Computed values

| Formula | Space group | Functional | Result |
|---|---|---|---|
| Cu12Hg5InSn5BTe24 | No. 1 | HSEsol | unit cell volume (Z = 1) 1373 Å³ |
| Rb5Np2F12 | C2/m | DFT (r2SCAN) | conventional cell volume (Z = 2) 772.2 Å³ |
| lanthanum aluminum germanide (LaAlGe) | No. 109 | BEEF-vdW | volume of the conventional unit cell (Z = 4) 285.2 Å³; volume per atom 23.77 Å³ |
| simple cubic elemental phosphorus | - | r2SCAN+rVV10 | volume of the unit cell (1 atom) 14.38 Å³ |
| Ba2Mg2SeS3 | No. 25 | PET-MAD-S 1.6 (machine-learned potential) | volume of the conventional unit cell 210.3 Å³; number of formula units Z 1 |
| Mg3ZnO4 | No. 221 | DFT (r2SCAN) | cell volume 75.28 Å³; number of formula units Z 1; volume per atom 9.410 Å³ |
| La2SnO2 | No. 139 | r2SCAN+rVV10 | volume of the conventional unit cell 235.9 Å³; number of atoms in the cell 10; volume per atom 23.59 Å³ |
| SrAlAs | Pnma | r2SCAN+rVV10 | cell volume V (12 atoms) 311.4 Å³; volume per atom 25.95 Å³ |
| Sr3CdPtO6 | R-3c | MACE-MPA-0 (machine-learned potential) | unit cell volume (hexagonal axes, Z = 6) 977.1 Å³; volume per atom 14.80 Å³ |
| Cu2MnSnOSe3 | No. 8 | hybrid DFT (HSE06) | volume of the conventional unit cell (16 atoms) 333.0 Å³ |
| TiTaSb | No. 139 | r2SCAN+SOC | volume of the conventional unit cell 233.2 Å³; number of atoms in the cell 12 |
| Fe3NiAs2 | No. 26 | DFT-PBE | unit cell volume (Z = 2) 150.7 Å³; volume per atom 12.56 Å³ |
| HfTiNbCu | No. 99 | vdW-DF3-opt1 | unit cell volume (4 atoms) 66.34 Å³ |
| Ru3Al5 | No. 99 | r2SCAN+SOC | unit cell volume 117.2 Å³; number of formula units Z 1 |
| GaAl5As6 | P3m1 | DFT (LDA) | unit-cell volume 267.6 Å³; number of formula units Z 1; volume per atom 22.30 Å³ |
| zinc blende boron monophosphide | No. 216 | PET-MAD-S 1.6 (machine-learned potential) | cell volume 93.56 Å³; number of formula units Z 4 |
| Cs2SeI6 | No. 225 | DFT (r2SCAN) | cell volume (36 atoms) 1590 Å³; volume per atom 44.17 Å³ |
| V4C | I41/amd | SOGGA | volume of the unit cell 230.5 Å³; number of formula units Z 4 |
| Cu2SbPS8 | No. 5 | vdW-DF3-opt2 | unit cell volume 572.6 Å³; number of atoms in the cell 24 |
| MoMnFeAl | No. 216 | DFT-PBEsol | unit-cell volume 195.5 Å³; number of formula units Z 4 |
| diindium trisulfide (In2S3) | No. 12 | DFT (r2SCAN) | cell volume V (20 atoms) 464.2 Å³; volume per atom 23.21 Å³ |
| ThSbTe | No. 71 | r2SCAN+rVV10 | unit-cell volume (12 atoms) 391.1 Å³; volume per atom 32.59 Å³ |
| nickel tungsten oxide (NiWO4) | No. 65 | DFT (r2SCAN) | unit cell volume (Z = 2) 127.7 Å³ |
| L10 PdPt | - | PET-OMat-S (machine-learned potential) | conventional cell volume 30.77 Å³; number of atoms in the cell 2; volume per atom 15.39 Å³ |
| CrNiAs | No. 189 | MACE-MPA-0 (machine-learned potential) | conventional cell volume 121.1 Å³; number of atoms in the cell 9; volume per atom 13.45 Å³ |
| Y3In4Al2 | No. 12 | PET-OMat-S (machine-learned potential) | volume of the unit cell (18 atoms) 431.3 Å³ |
| carbon dioxide (CO2) | No. 9 | MACE-MPA-0+D3(BJ) (machine-learned potential) | volume of the conventional unit cell 196.9 Å³; number of atoms in the cell 24 |
| AlB | No. 63 | DFT (r2SCAN) | conventional cell volume (Z = 4) 79.28 Å³ |
| Cs2KNpO5 | No. 71 | DFT (r2SCAN) | unit-cell volume 379.3 Å³; number of atoms in the cell 18 |
| Bi2InO4F | C2/m | DFT (r2SCAN) | unit cell volume (Z = 2) 225.1 Å³; volume per atom 14.07 Å³ |
| La2YScO6 | No. 156 | AM05 | cell volume V (Z = 1) 140.4 Å³ |
| ScWN3 | R3c | PET-OMat-S (machine-learned potential) | volume of the unit cell (hexagonal axes, Z = 6) 351.1 Å³ |